DFT results

| Crystal | Symmetry | Functional | Total magnetic moment [μB/formula unit] |
|---|---|---|---|
| MgZnTe2 | P-4m2 | HSE06 hybrid DFT | 0.00 |